According to DFT-PBEsol, tetragonal YRhSi (P4/nmm) has a unit cell volume (Z = 2) of 109.8 Å³.